r2SCAN predicts that Fe4HfAs2 (No. 136) has a net magnetic moment of 9.64 μB/formula unit. r2SCAN predicts that SnAlLiSiN4 (No. 82) has a magnetic moment per formula unit of 0.00 μB. r2SCAN gives Ir6Ta7B8 (No. 175) a total magnetic moment of 0.00 μB per formula unit. HSE06 predicts that VCeO4 (No. 88) has a magnetic moment per formula unit of 1.00 μB. r2SCAN gives AlZnAg2 (No. 25) a total magnetic moment of 0.00 μB/formula unit. PBEsol+SOC gives TlSm (No. 221) (remark: other calculations of this phase find no net moment) a net magnetic moment of 5.89 μB per formula unit. WC gives inverse Heusler Mn2RuSn (F-43m) (remark: other calculations of this phase find no net moment) a net moment per formula unit of 7.30 μB. r2SCAN predicts that Pt6ZnAl (P4/mmm) has a total spin moment of 0.00 μB per formula unit. r2SCAN predicts that Fe4ZrB4 (No. 137) has a magnetic moment per formula unit of 0.00 μB. r2SCAN predicts that CdAg2GeS4 (No. 121) has a total magnetic moment per formula unit of 0.00 μB. r²SCAN+U gives CrRbCl2 (No. 123) a total magnetic moment of 0.00 μB/formula unit. r2SCAN predicts that TaZrHf2B4 (No. 6) has a total spin moment of 0.00 μB per formula unit.